Computed values

According to r2SCAN+rVV10, PbGeI4 (C2/m) has a formation energy relative to the convex hull of 11 meV per atom, a cohesive energy (E_coh) of 2.67 eV/atom, a crystal density of 5.58 g cm⁻³ and a formation energy with SOC of -0.459 eV/atom.
According to HSE06, Tl2BiInCl6 (R3) has a calculated Eg^dir of 3.27 eV, a calculated electronic band gap Eg with SOC included of 2.04 eV and a calculated direct band gap with SOC of 2.09 eV.
According to r2SCAN, Zn2SnGeN4 (Pmn21) (at T = 600 K) has a phonon thermal conductivity in the a direction inside one 100 nm grain of 9.4 W m⁻¹ K⁻¹, a b-axis κph within one 100 nm crystallite of 7.2 W m⁻¹ K⁻¹ and a κL along c in a single 100 nm grain of 9.3 W m⁻¹ K⁻¹.
At the derived from AMSET without the carriers' screening of phonons (r2SCAN's bands fitted to HSE06's, with spin-orbit coupling), and from the phonons' Boltzmann equation (r2SCAN) level, Ca2AuP (P21/m) (temperature: 300) shows a dimensionless figure of merit at 600 K, optimised over electron concentration, with the phonon thermal conductivity scaled from 300 K of 0.49.
At the r2SCAN+U level, SrMnF6 (R-3) shows a C11 of 30.8 GPa, a C12 of 2.2 GPa, a C13 of 11.6 GPa, a C33 of 42.6 GPa, a C44 of 23.9 GPa and a C14 of -9.4 GPa.
At the rMS-RPBEl level, the neutral barium vacancy (V_Ba) in NaBaBO3 (C2/m) (supercell size: 48 atoms) shows a calculated largest eigenvalue gap in the neighborhood of the Fermi level of 4.351 eV and a calculated electronic gap between occupied and empty levels of 0.000 eV.
At the PBEsol level, ThGa2 (110) (I41/amd) shows a specific surface energy of 1.4 J/m².
At the r2SCAN level, LaFe2SiN (Cmcm) shows a plasma frequency ωp of 0.60 eV, an RMS Fermi velocity of 2.05 ×10⁵ m/s, a ρ·λ of 312 ×10⁻¹⁶ Ω m², a minimum plasma frequency of 0.43 eV, a max. plasma freq. of 0.78 eV and a resistivity × MFP along the best axis of 205 ×10⁻¹⁶ Ω m².
According to HSE06, the gallium–phosphorus complex (Ga_Si–P_C) in 4H-SiC (P63mc) has a pair binding energy for (Ga_Si–P_C)^{×} from Ga_Si′ + P_C^{•} (isolated defects minus complex) of 0.55 eV.
At the r2SCAN+rVV10 level, C32H26CoF6N4O6 (P-1) shows a conduction-band effective mass of 3.90 m_e.
According to HSE06, Th3P4-type Ti3N4 has a calculated Eg^dir of 1.04 eV.
According to r2SCAN, Hf2AgN (Cmcm) has an Im ε_inter at ħω = 3 eV of 9.8 and an Im ε_inter at ħω = 5 eV of 5.9.
According to HSE06, a slab model of the (10-10) surface of MgSc2SnO6 (slab thickness of about 9 Å, indexed in the ordered cell, Sc atoms nearest the surface replaced with In) has an electron affinity (EA) of 4.5 eV.
At the r2SCAN level, Co2ZnGa (P4/mmm) shows a lightness in the CIE L*a*b* color space of 78, a redness (a*) of 0.00, a CIELAB b* of 4 and a CIELAB chroma C* of 4.
According to HSE06, SrScAsO (Pmc21) has a calculated Eg^dir of 2.27 eV and a calculated electronic band gap Eg with SOC included of 2.17 eV.
According to r2SCAN + spin-orbit coupling, electrons in Zn3In2Te6 (R3) has a maximum S²σ/τ at 300 K of 17 ×10¹⁰ W/(m K² s), a maximum S²σ/τ at 600 K of 39 ×10¹⁰ W/(m K² s) and a maximum S²σ/τ at 900 K of 54 ×10¹⁰ W/(m K² s).
At the r2SCAN level, NdCu2Al5 (Immm) (partner: Mg(0001), face: (0 0 1)) shows a r2SCAN work of adhesion to Mg(0001) of 1.30 J/m².
According to the study of a defect (r2SCAN+rVV10, along one configuration coordinate), a sodium atom occupying a mercury lattice site (Na_Hg) in Mg3HgTe4 (P-43m) has a full width at half-maximum (FWHM) of the defect-related PL band at 300 K of 0.31 eV and a Huang-Rhys factor of the defect of 13.4.
At the r2SCAN level, Sc4Pd2AgZn (R-3m) shows a 400–700 nm absorption cross section per volume of a sphere in water in the small-particle limit of 27 μm²/μm³ and a 700–1350 nm absorption cross section per volume of a sphere in water in the small-particle limit of 9.0 μm²/μm³.
At the r2SCAN level, Li3PaPu2S6 (C2/m) shows an absolute value of the spin moment μS at the Pa site (SOC included) of 0.89 μ_B, an absolute value of the spin moment μS at the Pu site (SOC included) of 4.75 μ_B and a total spin moment M_spin with spin–orbit coupling (SOC) of 11.61 μB per formula unit.
According to r2SCAN+D3(BJ), Hf2VSe4Te2 (C2/m) (external pressure of 3 GPa) has a calculated VBM–CBM gap of 0.0 eV.
According to a learned potential, amorphous silicon aluminum yttrium oxide (Al/(Si+Al+Y) = 0.32, Y/(Si+Al+Y) = 0.23) has a density (d) of 3.122 g cm⁻³, an atomic density of 73.925 atoms/nm³ and a mean cationic coordination number of 4.658.
According to r2SCAN+rVV10, Ba6As2PTe (P21/c) has a n(Ba 5p) per atom summed over filled states of 6.0, a centre of gravity of the occupied Ba 5p states with respect to the Fermi energy of -14.39 eV, a n(As 4s) per atom summed over filled states of 1.8, a centre of gravity of the occupied As 4s states with respect to the Fermi energy of -9.86 eV, a n(As 4p) per atom summed over filled states of 4.9 and a centre of gravity of the occupied As 4p states with respect to the Fermi energy of -1.84 eV.
According to HSE06, TiNbCoAl5 (P4/mmm) has a near-Fermi-level density of states (DOS, window half-width ≈ 0.2 eV) of 0.384 states/eV per atom.